When Au2La3Ca (No. 26) is calculated with r2SCAN, the density of states at the Fermi level with spin-orbit coupling is 0.97 per eV per atom.
When Am2Ce5O13 (No. 160) is calculated with r2SCAN, the density of states at the Fermi level with spin-orbit coupling is 0.36 per eV per atom.
When Co2Sn3 (C2/c) is calculated with r2SCAN, the density of states at the Fermi level with spin-orbit coupling is 0.34 per eV per atom.
We ran r2SCAN on Pt2Nb5Ta4 (No. 12) and found that its density of states at the Fermi level with spin-orbit coupling is 0.67 per eV per atom and its cohesive energy with SOC is 6.85 eV atom⁻¹.
We ran r2SCAN on PtFe4Ta (No. 216) and found that its density of states at the Fermi level with spin-orbit coupling is 0.34 per eV per atom and its cohesive energy with SOC is 5.38 eV atom⁻¹.
We ran r²SCAN+rVV10 on AgHg2InS4 (Cm) and found that its density of states at the Fermi level with spin-orbit coupling is 0.004 per eV per atom.
We ran r²SCAN+rVV10 on In3SnBi (P21/m) and found that its density of states at the Fermi level with spin-orbit coupling is 0.39 per eV per atom.
When PtGeSi (P21/c) is calculated with r2SCAN, the density of states at the Fermi level with spin-orbit coupling is 0.37 per eV per atom.